Calculated properties

compound, symmetry, method, net magnetic moment [μB/atom]
Li₂FeMoO₄, I4̄m2, r2SCAN+U, 0.00